Simulation summary

r²SCAN predicts that PdPtSi₂ (palladium platinum silicide) (space group P2₁/m, no. 11) has a reflectance (450 nm) of 48 %, a reflectance (550 nm) of 43 %, a reflectance (633 nm) of 44 % and a reflectance (650 nm) of 44 %.
G0W0@r2SCAN, with spin-orbit coupling where it matters, at 300 K predicts that Sr₃Sc₄O₉ (strontium scandium oxide) (space group R3, no. 146) has a density-of-states mass of the holes by G0W0 of 5.65 mₑ.
r2SCAN with HSE06 band edges gives Al vacancy in kyanite-type Al2GeO5 (space group P-1) (site 2i at 0.04 0.32 0.3, in the growth that favours it most) (remark: further charges may be stable) a formation energy with Fermi level in mid gap of 3.71 eV.
r²SCAN predicts that CaGaIrO₆ (calcium gallium iridium oxide) (space group P3̄1c, no. 163) (600 K) has a frequency below which heat is carried (50%) of 57 cm-1 and a frequency below which heat is carried (90%) of 154 cm-1.